First-principles data

Calculations on CoGa2Rh (P4/mmm, no. 123) with DFT-r2SCAN yield an energy above the hull (EAH) of 7 meV per atom, a cohesive energy per atom of 4.41 eV atom⁻¹, a DOS at E_F of 0.34 per eV per atom, a Sommerfeld parameter γ from the bare DOS at E_F of 3.24 mJ/(mol K²) and a calculated density of 9.88 g/cm³.
Calculations on GaOsSc2 (P4/mmm, no. 123) with DFT-r2SCAN yield an energy above the hull (EAH) of 0.0 meV per atom, a cohesive energy per atom of 5.40 eV atom⁻¹, a DOS at E_F of 0.33 per eV per atom, a Sommerfeld parameter γ from the bare DOS at E_F of 3.16 mJ/(mol K²), a calculated density of 8.27 g/cm³ and an E_form (SOC) of -0.635 eV atom⁻¹.
With DFT-r2SCAN, we obtain for Cu2Pt9Zn (P4/mmm, no. 123) an energy above the hull (EAH) of 0.0 meV per atom, a cohesive energy per atom of 5.25 eV atom⁻¹, a DOS at E_F of 0.75 per eV per atom, a Sommerfeld parameter γ from the bare DOS at E_F of 21.4 mJ/(mol K²), a calculated density of 18.54 g/cm³ and an E_form (SOC) of -0.200 eV atom⁻¹.
Calculations on Fr2O12TaTe3 (R-3m, no. 166) with DFT-r2SCAN yield an energy above the hull (EAH) of 0.0 meV per atom, a DOS at E_F of 0.15 per eV per atom, a Sommerfeld parameter γ from the bare DOS at E_F of 6.5 mJ/(mol K²), a calculated density of 7.11 g/cm³ and an E_form (SOC) of -1.679 eV atom⁻¹.